Computed values

cubic CsTlBr3 [#225] was studied in r2SCAN's bands fitted to HSE06's (with spin-orbit coupling), where its HSE06+SOC band gap of the bands used (negative for band overlap) equals 0.68 eV.